Simulation summary

1. rhombohedral Fe8NbMg3 (R3m): r²SCAN ωp 3.27 eV, rms band velocity at the Fermi level 2.96 ×10⁵ m/s, figure of merit ρ0λ 17.0 ×10⁻¹⁶ Ω m², ħω_p,min 3.21 eV, ωp,max 3.30 eV, resistivity × MFP along the best axis 16.5 ×10⁻¹⁶ Ω m²
2. tetragonal IrRh2Ni (P4mm): r²SCAN ωp 7.31 eV, rms band velocity at the Fermi level 5.11 ×10⁵ m/s, figure of merit ρ0λ 5.05 ×10⁻¹⁶ Ω m², ħω_p,min 6.90 eV, ωp,max 7.51 eV, resistivity × MFP along the best axis 4.80 ×10⁻¹⁶ Ω m²
3. tetragonal Au3AgY2 (P4mm): r²SCAN ωp 4.43 eV, rms band velocity at the Fermi level 6.61 ×10⁵ m/s, figure of merit ρ0λ 17.4 ×10⁻¹⁶ Ω m², ħω_p,min 4.21 eV, ωp,max 4.54 eV, resistivity × MFP along the best axis 16.7 ×10⁻¹⁶ Ω m²
4. monoclinic NbHfCa2As4 (P2/m): r²SCAN ωp 3.26 eV, rms band velocity at the Fermi level 4.90 ×10⁵ m/s, figure of merit ρ0λ 23.6 ×10⁻¹⁶ Ω m², ħω_p,min 2.11 eV, ωp,max 3.89 eV, resistivity × MFP along the best axis 17.3 ×10⁻¹⁶ Ω m²